VRuAs in No. 216; r²SCAN shifted to the HSE06 gap; α_direct at λ = 589 nm 61 per μm; ideal PCE at 0.5 μm absorber thickness (direct transitions only) 12.6 %
Lu₂HgS₄ in No. 227; r²SCAN shifted to the HSE06 gap; α_direct at λ = 589 nm 2.9 per μm; ideal PCE at 0.5 μm absorber thickness (direct transitions only) 30.1 %